First-principles data

We ran PET-OMat-S+D3(BJ) (machine-learned potential) on Hf2Sn3S4Se6 (P3m1, #156) and found that its lowest optical phonon frequency at Γ (imaginary shown as negative) is 10.09 cm^-1.
We ran r2SCAN's bands fitted to HSE06's (with spin-orbit coupling) on TiSe3 (P21/m) and found that its HSE06+SOC band gap of the bands used (negative for band overlap) is 0.46 eV.